WIr2Si2 (P-3m1, no. 164)
functional: r²SCAN
cell volume V (5 atoms): 73.97 Å³
volume per atom: 14.79 Å³

MgEr4Co (F-43m)
functional: PBE
cell volume V: 2414 Å³
number of formula units Z: 16

BaCo(PO4)F (P212121, no. 19)
functional: r2SCAN+U+rVV10
cell volume V (32 atoms): 415.7 Å³

Na3AsS3 (R3c, no. 161)
functional: PBEsol
cell volume V (hexagonal axes): 909.4 Å³
number of atoms in the cell: 42
volume per atom: 21.65 Å³